Calculated properties

cubic Co₂NiAl (No. 225), +1.6% uniaxial strain parallel to [111] by DFT (PBEsol) -> orbital moment m_orb of the most strongly magnetic element 0.033 μB, strain energy per atom 3.141 meV per atom, uniaxial stress σ (positive in tension) 5.911 GPa